DFT results

Within HSE06+SOC, electron carriers in vacancy-ordered double perovskite cesium tellurium iodide is found to have a Seebeck coefficient at 300 K (doping 1e+18 per cm³) of -453 μV/K, a Seebeck coefficient at 300 K (doping 1e+19 per cm³) of -259 μV/K, a Seebeck coefficient at 300 K (doping 1e+20 per cm³) of -97 μV/K and a Seebeck coefficient at 300 K (doping 1e+21 per cm³) of -21 μV/K. Valence-band holes in triclinic C₆H₄AgN₅ (P1̄) was studied in r²SCAN+SOC (remark: The holes are so heavy that they may hop rather than move in bands, which the calculation assumes), where its Seebeck coefficient at 300 K (doping 1e+18 per cm³) equals 726 μV/K, its Seebeck coefficient at 300 K (doping 1e+19 per cm³) equals 528 μV/K, its Seebeck coefficient at 300 K (doping 1e+20 per cm³) equals 331 μV/K and its Seebeck coefficient at 300 K (doping 1e+21 per cm³) equals 149 μV/K. Valence-band holes in orthorhombic Ag₂ZnSiS₄ (Pmn2₁) was studied in HSE06+SOC, where its Seebeck coefficient at 300 K (doping 1e+18 per cm³) equals 555 μV/K, its Seebeck coefficient at 300 K (doping 1e+19 per cm³) equals 358 μV/K, its Seebeck coefficient at 300 K (doping 1e+20 per cm³) equals 179 μV/K and its Seebeck coefficient at 300 K (doping 1e+21 per cm³) equals 62 μV/K. Valence-band holes in rhombohedral La₂O₃ (lanthanum oxide) (R3̄c) was studied in r²SCAN+SOC, where its Seebeck coefficient at 300 K (doping 1e+18 per cm³) equals 739 μV/K, its Seebeck coefficient at 300 K (doping 1e+19 per cm³) equals 541 μV/K, its Seebeck coefficient at 300 K (doping 1e+20 per cm³) equals 345 μV/K and its Seebeck coefficient at 300 K (doping 1e+21 per cm³) equals 163 μV/K. Within HSE06+SOC, holes in BeGeAs2 (I-42d) is found to have a Seebeck coefficient at 300 K (doping 1e+18 per cm³) of 423 μV/K, a Seebeck coefficient at 300 K (doping 1e+19 per cm³) of 237 μV/K, a Seebeck coefficient at 300 K (doping 1e+20 per cm³) of 93 μV/K and a Seebeck coefficient at 300 K (doping 1e+21 per cm³) of 33 μV/K. Valence-band holes in triclinic ordered GeSe₀.₈₇₅S₀.₁₂₅ (P1̄) was studied in HSE06+SOC, where its Seebeck coefficient at 300 K (doping 1e+18 per cm³) equals 528 μV/K, its Seebeck coefficient at 300 K (doping 1e+19 per cm³) equals 332 μV/K, its Seebeck coefficient at 300 K (doping 1e+20 per cm³) equals 158 μV/K and its Seebeck coefficient at 300 K (doping 1e+21 per cm³) equals 39 μV/K. Valence-band holes in monoclinic YZrF₇ (P2₁) was studied in HSE06+SOC (remark: The holes are so heavy that they may hop rather than move in bands, which the calculation assumes), where its Seebeck coefficient at 300 K (doping 1e+18 per cm³) equals 754 μV/K, its Seebeck coefficient at 300 K (doping 1e+19 per cm³) equals 555 μV/K, its Seebeck coefficient at 300 K (doping 1e+20 per cm³) equals 356 μV/K and its Seebeck coefficient at 300 K (doping 1e+21 per cm³) equals 152 μV/K. Within HSE06+SOC, electron carriers in cubic La₃Cu₃Sb₄ (I4̄3d) is found to have a Seebeck coefficient at 300 K (doping 1e+18 per cm³) of -368 μV/K, a Seebeck coefficient at 300 K (doping 1e+19 per cm³) of -182 μV/K and a Seebeck coefficient at 300 K (doping 1e+20 per cm³) of -56 μV/K. Within r²SCAN+SOC, electrons in InAsF6 (R-3) is found to have a Seebeck coefficient at 300 K (doping 1e+18 per cm³) of -567 μV/K, a Seebeck coefficient at 300 K (doping 1e+19 per cm³) of -370 μV/K, a Seebeck coefficient at 300 K (doping 1e+20 per cm³) of -183 μV/K and a Seebeck coefficient at 300 K (doping 1e+21 per cm³) of -55 μV/K. Within HSE06+SOC, electron carriers in triclinic SrBi₆O₄(PO₄)₄ (P1̄) is found to have a Seebeck coefficient at 300 K (doping 1e+18 per cm³) of -676 μV/K, a Seebeck coefficient at 300 K (doping 1e+19 per cm³) of -478 μV/K, a Seebeck coefficient at 300 K (doping 1e+20 per cm³) of -281 μV/K and a Seebeck coefficient at 300 K (doping 1e+21 per cm³) of -89 μV/K. Within HSE06+SOC, electron carriers in beta-tin selenide is found to have a Seebeck coefficient at 300 K (doping 1e+18 per cm³) of -378 μV/K, a Seebeck coefficient at 300 K (doping 1e+19 per cm³) of -189 μV/K and a Seebeck coefficient at 300 K (doping 1e+20 per cm³) of -57 μV/K. Within r²SCAN+SOC, electron carriers in trigonal Cu₂ScInO₄ (P3̄m1) (remark: The undoped crystal's own electrons and holes change the coefficient by 10 μV/K or more up to 10¹⁸ per cm³ at 900 K, and the second set's often at heavier doping and lower temperature too. Those values hang on the gap, and on giving electrons and holes the same relaxation time. r2SCAN usually makes a gap too narrow. HSE06 gives these bands a gap of 2.10 eV) is found to have a Seebeck coefficient at 300 K (doping 1e+18 per cm³) of -418 μV/K, a Seebeck coefficient at 300 K (doping 1e+19 per cm³) of -226 μV/K and a Seebeck coefficient at 300 K (doping 1e+20 per cm³) of -80 μV/K.